r2SCAN run on TaFeGa (space group Imma) finished: bare Drude plasma energy = 3.62 eV, smallest principal value of unscreened ħω_p = 3.39 eV, energy of the lowest-lying plasmon = 19.05 eV, fraction of incident sunlight absorbed by an opaque specimen = 44 %, VLT (10 nm film) = 24 %, width of the hyperbolic region = 0.00 eV
rVV10 run on Zn₃Sn₅O₈ (space group P4mm) finished: hole eff. mass (directional harmonic avg.) = 1.496 mₑ